| compound | symmetry | method | result |
|---|---|---|---|
| AlHf4C2Te | P-6m2 | LAK | unit cell volume 138.6 Å³; number of formula units Z 1 |
| Ta3Si | I-4 | HSEsol | cell volume (32 atoms) 528.3 Å³ |
| WSi2P4 | P6_3/mmc | r2SCAN+rVV10 | volume of the conventional unit cell 260.4 Å³; number of atoms in the cell 14 |
| RhMnPrSi2 | I-4m2 | r2SCAN meta-GGA | unit-cell volume (10 atoms) 173.9 Å³; volume per atom 17.39 Å³ |